Computed values

Task: estimate the r2SCAN+U result for rhombohedral PdMnAg2Cl6 in R3.
Answer: energy above hull 43 meV/atom and density 4.45 g/cm³

Q: What does r2SCAN give for monoclinic Ca2BaF7 in C2/m?
A: The energy above hull is 52 meV/atom, the cohesive energy is 4.99 eV/atom and the density is 4.09 g/cm³.